Simulation summary

Within DFT-r2SCAN, IrPdPt (C2/m) is found to have a density of states at the Fermi level with spin-orbit coupling of 1.13 per eV per atom.

Within DFT-r2SCAN, PdAg2Zn (P4/mmm) is found to have an interband contribution to ε2 at 3 eV of 9.6 and an interband contribution to ε2 at 5 eV of 4.6.